{"compound": "Sn2P2S6", "space_group": "P21/c", "method": "r2SCAN", "unit cell volume [Å³]": 481.4, "number of formula units Z": 2}
{"compound": "TiVSe4", "space_group": "P2/m", "method": "r2SCAN+rVV10", "unit cell volume (6 atoms) [Å³]": 127.0, "volume per atom [Å³]": 21.17}
{"compound": "Co3NiSi4", "space_group": "R3", "method": "SevenNet-0 (machine-learned potential)", "unit cell volume (hexagonal axes, Z = 3) [Å³]": 264.5, "volume per atom [Å³]": 11.02}
{"compound": "SrGa2BiAs", "space_group": "C2/m, #12", "method": "r2SCAN+rVV10", "unit cell volume [Å³]": 547.6, "number of formula units Z": 4}
{"compound": "InGaN2", "space_group": "Pmn21, #31", "method": "PET-OMat-S (machine-learned potential)", "unit cell volume [Å³]": 110.3, "number of formula units Z": 2}
{"compound": "Lu4Se3S", "space_group": "Pm-3m", "method": "PBE", "unit cell volume (8 atoms) [Å³]": 173.6}
{"compound": "LiAsF6", "space_group": "R-3", "method": "r2SCAN+rVV10", "unit cell volume (hexagonal axes) [Å³]": 263.8, "number of atoms in the cell": 24}
{"compound": "PdNiGe2", "space_group": "Pmn21, #31", "method": "MACE-MPA-0 (machine-learned potential)", "unit cell volume [Å³]": 121.2, "number of formula units Z": 2, "volume per atom [Å³]": 15.16}
{"compound": "MgZn2WN4", "space_group": "I-42m, #121", "method": "PET-OMat-S (machine-learned potential)", "unit cell volume [Å³]": 204.3, "number of atoms in the cell": 16}
{"compound": "RhGa2In", "space_group": "I-4m2, #119", "method": "HISS", "unit cell volume (8 atoms) [Å³]": 129.5}
{"compound": "Cd2HgS3", "space_group": "P3m1, #156", "method": "PBEsol", "unit cell volume [Å³]": 150.3, "number of formula units Z": 1}
{"compound": "Al2Mo3O12", "space_group": "Pbcn", "method": "HSE06", "unit cell volume (68 atoms) [Å³]": 1045}
{"compound": "In2Al2GaP5", "space_group": "C2, #5", "method": "PBEsol", "unit cell volume [Å³]": 442.6, "number of formula units Z": 2}
{"compound": "monoclinic perovskite BiScO3", "method": "r2SCAN", "unit cell volume (Z = 8) [Å³]": 550.0, "volume per atom [Å³]": 13.75}
{"compound": "LuYAl6", "space_group": "P4/mmm, #123", "method": "PBEsol", "unit cell volume [Å³]": 146.7, "number of formula units Z": 1}
{"compound": "NbCuAl", "space_group": "Imma, #74", "method": "PBEsol", "unit cell volume [Å³]": 171.4, "number of atoms in the cell": 12, "volume per atom [Å³]": 14.28}
{"compound": "BeHg3SeTe3", "space_group": "Amm2, #38", "method": "PET-OMat-S (machine-learned potential)", "unit cell volume [Å³]": 502.8, "number of formula units Z": 2, "volume per atom [Å³]": 31.43}
{"compound": "chalcopyrite-type ZnGeP2", "method": "LDA", "unit cell volume (16 atoms) [Å³]": 306.4, "volume per atom [Å³]": 19.15}
{"compound": "K2SrSiO4", "space_group": "I-42m, #121", "method": "PBEsol", "unit cell volume [Å³]": 266.2, "number of atoms in the cell": 16, "volume per atom [Å³]": 16.64}
{"compound": "Ba2ZnCd", "space_group": "Fm-3m, #225", "method": "SevenNet-0 (machine-learned potential)", "unit cell volume (16 atoms) [Å³]": 595.9, "volume per atom [Å³]": 37.25}
{"compound": "ScO2", "space_group": "C2/m, #12", "method": "PBEsol", "unit cell volume (Z = 4) [Å³]": 124.6}
{"compound": "VMoIrSi", "space_group": "F-43m, #216", "method": "r2SCAN", "unit cell volume [Å³]": 215.8, "number of atoms in the cell": 16}
{"compound": "In4NAs2Sb", "space_group": "I-4", "method": "PBEsol", "unit cell volume [Å³]": 411.1, "number of atoms in the cell": 16}
{"compound": "InAlPAs", "space_group": "R3m, #160", "method": "r2SCAN", "unit cell volume (hexagonal axes) [Å³]": 291.1, "number of formula units Z": 3}